We ran r2SCAN on La2MgPd3Ge4 (P-4m2, no. 115) and found that its cell volume V (Z = 1) is 200.6 Å³.
When Mg2As2S4BrCl (Cm, no. 8) is calculated with HSE06, the cell volume V is 453.6 Å³ and the number of atoms in the cell is 20.
We ran r2SCAN on MnFeSe2 (P-4m2, no. 115) and found that its cell volume V is 94.40 Å³ and its number of atoms in the cell is 4.
When Sr5Cu2O8 (I4/mmm, no. 139) is calculated with r²SCAN+U, the cell volume V is 424.5 Å³ and the number of formula units Z is 2.